1. rhombohedral BrMg₂N (R3̄m): r2SCAN mass per unit volume 3.901 g/cc, nearest-neighbor distance averaged over all atoms 2.351 Å, a-axis length 3.363 Å, length of lattice vector c 18.59 Å, avg. NN distance at the Mg site (3 neighbors) 2.179 Å